First-principles data

r2SCAN meta-GGA predicts that BaCaCO₃F₂ (P6₃/mmc) has an effective mass of electrons of 1.09 mₑ. r2SCAN meta-GGA gives tricalcium aluminate (R3̄c) a shear modulus G of 51 GPa and a Young's modulus E of 133 GPa. Experimentally, Ca3Al2O6 (Pa-3) has a Young's modulus of 145 GPa. r2SCAN meta-GGA predicts that Ca₂YBiO₆ (R3̄) has an energy above hull (E_hull) of 18 meV atom⁻¹, a cohesive energy (E_coh) of 5.40 eV per atom, a mass density of 5.51 g cm⁻³ and a formation energy with SOC of -2.597 eV per atom. r²SCANh predicts that C₁₂H₈AuN₅O₃ (C2) (+1.5% biaxial strain parallel to (001), zero out-of-plane strain) has a theoretical smallest direct gap of 2.261 eV. HSE06 hybrid DFT gives Ba₂GeS₄ (Pnma) a theoretical smallest direct gap of 3.36 eV and a theoretical band gap including spin-orbit coupling of 3.35 eV. r²SCAN+rVV10 with HSE06 band edges predicts that the PbZrO₃ (100) [Pbam]/HgCdTe₂ (100) [P4̄m2] [zincblende (110)] heterointerface has a valence band discontinuity ΔE_v (positive if higher in PbZrO₃) of -0.838 eV and a conduction band discontinuity ΔE_c (positive if higher in PbZrO₃) of 2.26 eV. r2SCAN meta-GGA gives HfTi₃Fe₂ (P4/mmm) a magnetic moment of 0.06 μB per atom. r²SCAN+rVV10 shifted to the HSE06 gap predicts that BNH₂Br₂ (Cmc2₁) has a n_a(589 nm) of 1.86, a real part of the refractive index for E ∥ b at 589 nm of 1.72 and a refractive index n in the crystallographic c direction at λ = 589 nm of 1.74. HSE06 hybrid DFT predicts that SrMgCu₂ (R3̄m) has a mean atomic volume of 23.8 Å³ per atom. r2SCAN meta-GGA predicts that Sc₅Co (C2/m) has an elastic stiffness C44 of 41.6 GPa, an elastic stiffness C55 of 34.5 GPa, an elastic stiffness C66 of 37.8 GPa, an elastic stiffness C15 of -5.1 GPa, an elastic stiffness C25 of -5.1 GPa and an elastic stiffness C35 of 9.6 GPa. r2SCAN meta-GGA predicts that Lu2Co3Ga9 (Cmcm) has a Ga 4s electron count per atom (filled states) of 1.0, a DOS-weighted average of E − E_F over occupied Ga 4s states of -6.76 eV, a Ga 4p electron count per atom (filled states) of 2.2 and a DOS-weighted average of E − E_F over occupied Ga 4p states of -3.89 eV. PET-MAD-S 1.6 (machine-learned potential) predicts that Rb₂Ag₂SnSe₄ (C222) has a minimum optical phonon frequency ω_min at the Γ point (imaginary modes negative) of 16.14 1/cm. r²SCAN shifted to the HSE06 gap gives LaMoN3 (P21/m) a theoretical absorption threshold measured from the band-gap energy of 0.07 eV, a photon energy hν at the 10 per micron onset of direct absorption of 2.98 eV, a direct absorption coefficient at 589 nm of 0.00 per μm and a theoretical maximum power conversion efficiency of a 0.5 μm thick solar cell from direct absorption of 13.6 %. r²SCAN+rVV10 gives Cu₂HgSnTe₂S₂ (Fmm2) a Pugh's ratio B/G of 3.05, a v_l of 3.68 km/s, a speed of sound (transverse waves) of 1.76 km/s, a mean sound velocity v_m of 1.98 km/s, a Debye temperature of 201 K and a minimum phonon thermal conductivity of 0.47 W m-1 K-1. r2SCAN meta-GGA predicts that Ti₂FePdBi₂ (I4̄2d) has a shear modulus G of 42.0 GPa, a Young's modulus E of 109 GPa, a Poisson's ratio σ of 0.30, a mass density of 9.38 g cm⁻³, a B of 91.8 GPa and a universal anisotropy factor A_U of 0.05. PET-OMAD-S (machine-learned potential) predicts that GaAl5PAs5 (P3m1) has a minimum optical phonon frequency ω_min at the Γ point (imaginary modes negative) of 39.09 1/cm. MACE-MPA-0+D3(BJ) (machine-learned potential) gives a 2D slab of Mo₂SeS₃ (Pm) (number of layers: 3) a cleavage energy of 0.59 J m⁻². r²SCAN with HSE06 band edges predicts that AuBi deposited on Al₂O₃ (remark: a learned potential made the glass; doubtful) has a p-type Schottky barrier height of 4.01 eV. r²SCAN+rVV10 predicts that Ba₂AgP (R3̄m) has an energy above hull (E_hull) of 129 meV atom⁻¹, a cohesive energy (E_coh) of 3.55 eV per atom and a mass density of 4.55 g cm⁻³. r²SCAN+rVV10 gives LaY₃Se₄ (Pm3̄m) an elastic stiffness C11 of 208 GPa, an elastic stiffness C12 of 21.3 GPa and an elastic stiffness C44 of 15.7 GPa. LAK predicts that TiIrPtCo (Pmmm) (remark: doubtful: it includes the strain energy of another functional's geometry) has a formation enthalpy of -0.58 eV per atom. r²SCAN+U predicts that Cs2Cu3IrF12 (R-3m) has a mean atomic volume of 16.2 Å³ per atom. r²SCAN+rVV10 shifted to the HSE06 gap gives SrCaMnSe3 (Cmcm) a static refractive index n(0) of 2.31, an optical dielectric constant of 5.35, a refractive index at 589 nm of 2.45, a static electronic birefringence of 0.039, a birefringence Δn at 589 nm of 0.056 and an Abbe's number of 12. r2SCAN meta-GGA predicts that Zn2InPN4 (Pmn21) has an elastic stiffness C44 of 70.2 GPa, an elastic stiffness C55 of 84.3 GPa and an elastic stiffness C66 of 91.3 GPa.